Computed values

Formula, Symmetry, Functional, States at the Fermi level [per eV per atom]
PtCu₁₄Zn, Amm2, r2SCAN, 0.26